At the r2SCAN+rVV10 level, AsSiTe<sub>2</sub>Y<sub>4</sub> (P2/m) shows an imaginary dielectric function ε<sub>2</sub> (interband only) at 0.5 eV of 0.83, an imaginary dielectric function ε<sub>2</sub> (interband only) at 0.75 eV of 0.28, an imaginary dielectric function ε<sub>2</sub> (interband only) at 1 eV of 0.48, an imaginary dielectric function ε<sub>2</sub> (interband only) at 1.25 eV of 2.4, an imaginary dielectric function ε<sub>2</sub> (interband only) at 1.5 eV of 6.7 and an imaginary dielectric function ε<sub>2</sub> (interband only) at 2 eV of 9.0. At the r²SCAN level, TiPd7Cu4 (P-3m1) shows an imaginary dielectric function ε<sub>2</sub> (interband only) at 3 eV of 12 and an imaginary dielectric function ε<sub>2</sub> (interband only) at 5 eV of 6.1. According to r²SCAN, SSb<sub>2</sub>W (C2/m) has an imaginary dielectric function ε<sub>2</sub> (interband only) at 0.5 eV of 12, an imaginary dielectric function ε<sub>2</sub> (interband only) at 0.75 eV of 17, an imaginary dielectric function ε<sub>2</sub> (interband only) at 1 eV of 15, an imaginary dielectric function ε<sub>2</sub> (interband only) at 1.25 eV of 8.7, an imaginary dielectric function ε<sub>2</sub> (interband only) at 1.5 eV of 8.1 and an imaginary dielectric function ε<sub>2</sub> (interband only) at 2 eV of 12. At the r²SCAN level, Pd<sub>5</sub>Pt<sub>2</sub>Zr (Pbam) shows an imaginary dielectric function ε<sub>2</sub> (interband only) at 0.5 eV of 74, an imaginary dielectric function ε<sub>2</sub> (interband only) at 0.75 eV of 63, an imaginary dielectric function ε<sub>2</sub> (interband only) at 1 eV of 58, an imaginary dielectric function ε<sub>2</sub> (interband only) at 1.25 eV of 49, an imaginary dielectric function ε<sub>2</sub> (interband only) at 1.5 eV of 46 and an imaginary dielectric function ε<sub>2</sub> (interband only) at 2 eV of 27. At the r²SCAN level, Mg3Cu4P4 (Immm) shows an imaginary dielectric function ε<sub>2</sub> (interband only) at 3 eV of 15 and an imaginary dielectric function ε<sub>2</sub> (interband only) at 5 eV of 10. At the r²SCAN level, In<sub>2</sub>Mg<sub>2</sub>Rh<sub>3</sub> (R-3m) shows an imaginary dielectric function ε<sub>2</sub> (interband only) at 3 eV of 7.8 and an imaginary dielectric function ε<sub>2</sub> (interband only) at 5 eV of 5.6. According to r²SCAN, BaGaMg<sub>3</sub> (P2<sub>1</sub>/m) has an imaginary dielectric function ε<sub>2</sub> (interband only) at 3 eV of 9.8 and an imaginary dielectric function ε<sub>2</sub> (interband only) at 5 eV of 2.4. At the r²SCAN level, Cr<sub>4</sub>IrRu (F-43m) shows an imaginary dielectric function ε<sub>2</sub> (interband only) at 0.5 eV of 110, an imaginary dielectric function ε<sub>2</sub> (interband only) at 0.75 eV of 98, an imaginary dielectric function ε<sub>2</sub> (interband only) at 1 eV of 53, an imaginary dielectric function ε<sub>2</sub> (interband only) at 1.25 eV of 41, an imaginary dielectric function ε<sub>2</sub> (interband only) at 1.5 eV of 57 and an imaginary dielectric function ε<sub>2</sub> (interband only) at 2 eV of 45.